HgGeF6 [R-3] / r2SCAN / CBM effective mass 0.58 mₑ
Nb2MoO8 [Cmm2] / GLLB-SC (remark: doubtful: the result may have an error that comes from the set-up or the analysis) / CBM effective mass 1.97 mₑ
AgAlS2 [R3m, rhombohedral] / r2SCAN / CBM effective mass 0.24 mₑ
TlCaAsCl6 [P312, trigonal] / r²SCAN+rVV10 / CBM effective mass 1.30 mₑ
Ag2FeScO4 [P-3m1, trigonal] / r²SCAN+U / CBM effective mass 9.80 mₑ
In2H2SeS [P1, triclinic], (1,1) superlattice / HSE06+D3 / CBM effective mass 0.28 mₑ
Na2GdIO6 [P21/c] / r2SCAN / CBM effective mass 0.77 mₑ
CuAgAl2S3Te [Cm, monoclinic] / r2SCAN / CBM effective mass 0.24 mₑ
C10H8BrNO3 [P2_1, monoclinic] / r²SCAN+rVV10 / CBM effective mass 5.40 mₑ
FrLuMnSe3 [Cmcm, orthorhombic] / r²SCAN+rVV10 / CBM effective mass 2.10 mₑ
CdSnCl6 [R-3] / PBEsol / CBM effective mass 0.46 mₑ
LaNa2BiS4 [P-1, triclinic], under uniaxial strain of -3% in the [001] direction / r2SCAN / CBM effective mass 0.92 mₑ
Y4Hf3Zr3O18 [Cm, monoclinic], P = 5 GPa / MS2 (remark: doubtful) / CBM effective mass 0.90 mₑ
Fr2KInH2F4 [I4/mmm, tetragonal] / PBEsol / CBM effective mass 0.74 mₑ
X1-Nd2SiO5 / r2SCAN / CBM effective mass 1.50 mₑ
SrPt(PO4)2 [C2/c] / r2SCAN / CBM effective mass 2.60 mₑ
Na3Sc2SbTe6 [C2/m, monoclinic] / r²SCAN+rVV10 / CBM effective mass 1.60 mₑ
KTcH2Br8 [P-1, triclinic] / r²SCAN+rVV10 / CBM effective mass 3.30 mₑ
VF3·2H2O [P2_1/c, monoclinic] / r²SCAN+U+rVV10 / CBM effective mass 39.00 mₑ
MgMn4O8 [R-3m, rhombohedral] / r²SCAN+U / CBM effective mass 3.70 mₑ
CdAl2B28 [P1, triclinic] / r2SCAN / CBM effective mass 0.81 mₑ
Ba2ZnS3 [Pnma, orthorhombic], +1.6% (001) biaxial strain / PBEsol / CBM effective mass 0.56 mₑ
Rb2SF4Br2 [I4/mmm, tetragonal] / MS2 (remark: doubtful) / CBM effective mass 0.49 mₑ
Li7BiO6 [R3, rhombohedral], constrained to the Li7NbO6 lattice / rVV10 / CBM effective mass 0.80 mₑ